Computed values

Co$_2$PtTe$_6$ in No. 162 by HSE06 => calculated E$_{gap}$ 0.00 eV
Pd$_2$Si$_4$Sr$_3$ in No. 12 by r2SCAN => elastic tensor component C$_{44}$ 42.7 GPa, elastic tensor component C$_{55}$ 52.6 GPa, elastic tensor component C$_{66}$ 40.4 GPa, elastic tensor component C$_{15}$ -7.6 GPa, elastic tensor component C$_{25}$ -16.5 GPa, elastic tensor component C$_{35}$ -20.2 GPa
AsBeGeP in No. 24 by r2SCAN (remark: signs depend on the cell's orientation) => Pockels tensor component r$_{63}$ (electronic part) 1.49 pm/V, Pockels tensor component r$_{41}$ (electronic part) 1.50 pm/V, Pockels tensor component r$_{52}$ (electronic part) 1.50 pm/V
GaInNa$_2$Te$_4$ in No. 38 by HSE06 (remark: doubtful) => orientationally averaged effective hole mass (harmonic average) 1.121 m₀
Al$_2$Ru$_3$Sn in No. 164 by LDA => formation energy from the elements -0.46 eV atom⁻¹
SbTe$_2$ in No. 164 by r2SCAN+rVV10 => unscreened Drude plasma energy 4.88 eV, lowest-energy plasmon 6.62 eV, solar absorptivity of the opaque material 43 %, visible light transmission (VLT) through a 10 nm film 15 %, bandwidth of hyperbolic dispersion 0.00 eV, mean imaginary part of the interband dielectric function from 800 to 2500 nm 26
Bi$_2$O$_{10}$Se$_3$ in No. 15, (110) slab, outermost layer O, subsurface a half-occupied layer of O and Se, from the bulk band edges by r2SCAN => surface electron affinity χ 3.25 eV
Ge$_3$Ni$_2$Y$_3$ in No. 63 by r2SCAN => 4p-projected electron count per Ge site in the occupied bands 3.1, occupied Ge 4p band center relative to the Fermi level -2.82 eV
fluorite calcium fluoride, complex of La incorporated on the Ca sublattice and a Ca vacancy defect ($\mathrm{La_{Ca}}$–$\mathrm{Vac_{Ca}}$) by HSE06 => transition level ε(0/−1) measured from the VBM 1.48 eV, transition level ε(0/−1) measured down from the CBM 7.97 eV
Ba2MgAu3In4 in P-4m2 by r2SCAN => principal EFG component V$_{zz}$ at the Ba site 4.90 ×10²¹ V/m², asymmetry parameter η of the Ba EFG tensor 0.12, absolute value of the nuclear quadrupole coupling constant of barium 27.9 MHz, highest zero-field quadrupole resonance frequency of the Ba nuclei 14.0 MHz, principal EFG component V$_{zz}$ at the Mg site -0.80 ×10²¹ V/m², asymmetry parameter η of the Mg EFG tensor 0.00
lithium vanadyl phosphate in No. 2 by r2SCAN+U => bulk modulus 91 GPa
InTaO4 in I41md by r2SCAN => mean polar LO phonon energy 73 meV
MgSe$_3$Zn$_2$ in No. 9, Fe incorporated on the Mg sublattice ($\mathrm{Fe_{Mg}}$) by r2SCAN with HSE06 band edges => no. of unpaired e⁻ (charge +1) 5, no. of unpaired e⁻ (charge 0) 4, no. of unpaired e⁻ (charge -1) 3
Ba$_2$CeP$_4$Pa in No. 10 by r2SCAN+rVV10 => calculated E$_{gap}$ 0.00 eV
Te2S3Cl in P-1 by r2SCAN+rVV10 => effective electron mass at 6° to the [101] direction 0.26 m₀, electron effective mass m* along a direction tilted 18° from the reciprocal axis b* 0.79 m₀, effective electron mass at 23° to the [10−1] direction 4.5 m₀
V5Al8 in Fmm2 by r2SCAN => d$_{NN}$(V–Al) 2.61 Å
Cl$_6$HgNaPa in No. 163 by r2SCAN+rVV10 => mean Bader atomic volume of sodium 9.1 Å³, mean Bader atomic volume of mercury 44.6 Å³, mean Bader atomic volume of protactinium 17.6 Å³, mean Bader atomic volume of chlorine 34.3 Å³
RhTi5S10 in P-1 by r2SCAN => elastic tensor component C$_{24}$ 9.2 GPa, elastic tensor component C$_{25}$ -3.0 GPa, elastic tensor component C$_{26}$ -0.5 GPa, elastic tensor component C$_{34}$ 16.4 GPa, elastic tensor component C$_{35}$ 5.7 GPa, elastic tensor component C$_{36}$ -0.9 GPa
apatite-type Ba$_5$FMn$_3$O$_{12}$, (0001) slab, outermost layer a half-occupied layer of Ba, subsurface 3 O, from the bulk band edges by HSE06 => surface electron affinity χ 1.67 eV
As$_3$CuHfLa in No. 11 by r2SCAN => CIE L* 69, a* 4, CIE b* 0.00, CIE 1976 a,b chroma 4
BrF$_2$IRb$_2$ in No. 63 by SevenNet-l3i5 (machine-learned potential) => formation energy from the elements -1.90 eV atom⁻¹
Hf$_3$In in No. 221 by PBEsol+SOC => electron–phonon coupling constant λ 0.35, relative contribution of the three lowest phonon branches to λ 36 %, critical temperature for superconductivity 0.00 K, superconducting critical temperature T$_c$ (anisotropic calculation) 0.00 K, renormalized Sommerfeld coefficient γ$_0$(1 + λ$_{ep}$) 9.0 mJ/(K² mol of formula units), Fermi-level density of states g(E$_F$) summed over spin 0.70 per eV per atom
L12 Pd$_3$Pt by r2SCAN => d ln M/d ln V 2.60
Fe$_5$Ir in No. 189, double counting: fixed, bands: pbesol, kelvin: 600 by PBEsol+DMFT at 600 K with a fixed double counting => relative DMFT spectral weight of the magnetic ions at the poorer gap edge (taken as 0 for no gap or a gap set by a wide band) 0.00 %, mean long-time local moment on iron in dynamical mean-field theory 1.72 μB
Ni$_5$SbSe$_2$ in No. 139 by r2SCAN+rVV10 => intraband plasma frequency 3.52 eV, Fermi-surface rms average of v$_F$ 3.34 ×10⁵ m/s, bulk resistivity × electron mean free path 13.7 ×10⁻¹⁶ Ω m², smallest intraband plasma frequency 1.42 eV, maximum plasma frequency 4.19 eV, ρλ product along the best axis 9.68 ×10⁻¹⁶ Ω m²
C$_3$LiN$_3$O$_3$Sr in No. 15 by r2SCAN => elastic tensor component C$_{44}$ 15.3 GPa, elastic tensor component C$_{55}$ 21.6 GPa, elastic tensor component C$_{66}$ 48.5 GPa, elastic tensor component C$_{15}$ 20.3 GPa, elastic tensor component C$_{25}$ 5.3 GPa, elastic tensor component C$_{35}$ -0.3 GPa
Fm-3m GeTe(111) deposited on P3$_1$21 Se(10-10) by r2SCAN+rVV10 with HSE06 band edges => ΔE$_v$ (film relative to the substrate) 1.07 eV, ΔE$_c$ (film relative to the substrate) -0.220 eV
Hf3PtSe8 in P-3m1, neutral Pt vacancy, 48-atom cell, from the pure elements by rVV10 => formation energy 3.58 eV
Mo$_2$RhTa$_6$ in No. 12 by r2SCAN => calculated E$_{gap}$ 0.00 eV
C$_{12}$H$_{12}$Br$_3$N$_2$Sb in No. 2 by r2SCAN => non-SOC r2SCAN band gap 2.68 eV
Al$_2$AsGa$_4$Sb$_5$ in No. 156 by LDA => volume per atom 27.2 Å³ per atom
HfNi$_5$Pt$_6$ in No. 65 by r2SCAN+SOC => magnetocrystalline anisotropy constant 3.11 MJ/m³, magnetocrystalline anisotropy energy 0.64 meV per magnetic atom, μ₀H_K 21 T, magnetic hardness parameter κ 5.40, theoretical maximum energy product 27 kJ/m³, μ₀M_spin 0.37 T